According to DFT-r2SCAN, HfTiAs2 (space group P-3m1) has an average atomic basin volume of hafnium from Bader analysis of 14.0 Å3, an average atomic basin volume of titanium from Bader analysis of 10.6 Å3 and an average atomic basin volume of arsenic from Bader analysis of 24.8 Å3.